Simulation summary

| Compound | Space group | Functional | Result |
|---|---|---|---|
| InTcZr2 | P4/mmm | DFT-r2SCAN | unit cell volume 79.76 Å³; number of formula units Z 1; volume per atom 19.94 Å³ |
| SnHfSr2O6 | C2/m | r2SCAN+rVV10 | unit cell volume 267.1 Å³; number of atoms in the cell 20 |